According to PBEsol+D3, BiInO3 (Pnma) has a conventional cell volume of 275.7 Å³ and a number of formula units Z of 4. At the DFT-r2SCAN level, MgCd2Hg2Te5 (Cm) shows a cell volume of 701.6 Å³, a number of atoms in the cell of 20 and a volume per atom of 35.08 Å³. According to DFT-HSE06, CsK2Au3C6 (C2/m) has a unit cell volume (Z = 2) of 640.2 Å³ and a volume per atom of 26.68 Å³. According to DFT-r2SCAN, La5N4F (Immm) has a volume of the unit cell (Z = 2) of 368.0 Å³ and a volume per atom of 18.40 Å³. According to r²SCAN+rVV10, La4C2I5 (C2/m) has a unit cell volume (Z = 2) of 715.0 Å³. According to HSE06+D3, ilmenite-type TiSnO3 (R-3) has a cell volume (hexagonal axes) of 438.0 Å³, a number of atoms in the cell of 30 and a volume per atom of 14.60 Å³. At the LDA+U level, Pb3Hf2TiO9 (Pm) shows a cell volume (Z = 1) of 198.2 Å³. According to r²SCAN+rVV10, NaBa3GaAs2Te2 (P21/c) has a volume of the conventional unit cell (Z = 4) of 1223 Å³. According to vdW-DF3-opt2, CsYCdCl6 (P312) has a unit-cell volume of 304.2 Å³ and a number of atoms in the cell of 9. According to DFT-r2SCAN, Ba2ZrTiO6 (Fm-3m) has a cell volume V of 549.5 Å³ and a number of formula units Z of 4. According to vdW-DF-C09, Ca3Mg2Cu2As4 (P-3m1) has a volume of the conventional unit cell of 230.7 Å³, a number of formula units Z of 1 and a volume per atom of 20.97 Å³. At the r²SCAN+rVV10 level, C14H19NO (C2) shows a conventional cell volume of 1182 Å³ and a number of formula units Z of 4. At the HISS level, In3Ga4SbAs6 (Cm) shows a unit cell volume (Z = 2) of 712.7 Å³ and a volume per atom of 25.45 Å³. At the SevenNet-l3i5 (machine-learned potential) level, NiCoGe2Si2 (R3m) shows a volume of the conventional unit cell (hexagonal axes) of 252.7 Å³ and a number of formula units Z of 3. According to WC, Na2Cd2AsP (P-4m2) has a unit-cell volume of 133.9 Å³ and a number of formula units Z of 1. At the DFT-r2SCAN level, Zr5Rh4Cu (P4/mmm) shows a unit cell volume of 175.6 Å³ and a number of formula units Z of 1. At the PBE+U level, Fe3NO4F3 (R3) shows a cell volume (hexagonal axes, Z = 3) of 543.2 Å³. According to r²SCAN+rVV10, silicon diselenide (SiSe2) (Cmce) has a unit cell volume (24 atoms) of 628.6 Å³. At the WC level, NbRu (P4/mmm) shows a cell volume of 31.09 Å³ and a number of atoms in the cell of 2. According to DFT-PBEsol, ZnSiO3 (Amm2) has a cell volume V (10 atoms) of 130.0 Å³. At the r²SCAN+D4 level, lutetium oxyhydroxide (LuO(OH)) (Pmn21) shows a conventional cell volume of 86.32 Å³ and a number of atoms in the cell of 8. At the MACE-MPA-0+D3(BJ) (machine-learned potential) level, In2AlGaSe6 (Cm) shows a cell volume V of 485.4 Å³, a number of formula units Z of 2 and a volume per atom of 24.27 Å³. At the rVV10 level, Hf2TaNbN4 (Pmm2) shows a volume of the unit cell of 91.79 Å³ and a number of formula units Z of 1. At the DFT-r2SCAN level, Rb2TlP (Amm2) shows a volume of the conventional unit cell (8 atoms) of 304.7 Å³. At the DFT-PBEsol level, Ba2Ag2S2Se (C2/m) shows a unit cell volume of 381.4 Å³ and a number of formula units Z of 2. According to DFT-r2SCAN, rubidium tantalate (RbTaO3) (C2/m) has a conventional cell volume of 340.4 Å³ and a number of atoms in the cell of 20. At the DFT-r2SCAN level, Sn4Ge7Si (P3m1) shows a unit cell volume (12 atoms) of 318.4 Å³. According to r²SCAN+U+rVV10, Li2Mo2O7 (C2/c) has a cell volume (Z = 4) of 591.8 Å³. According to DFT-r2SCAN, LuPtIn (P-62m) has a unit cell volume (Z = 3) of 186.8 Å³. According to DFT-r2SCAN, cesium tin fluoride (CsSnF3) (R3c) has a volume of the conventional unit cell (hexagonal axes) of 699.1 Å³, a number of atoms in the cell of 30 and a volume per atom of 23.30 Å³. According to MACE-MPA-0 (machine-learned potential), PdAu3In (Cmcm) has a cell volume (Z = 4) of 362.5 Å³. At the DFT (LDA) level, In4Al2Ga2S3Se5 (Pm) shows a unit cell volume of 400.0 Å³ and a number of formula units Z of 1.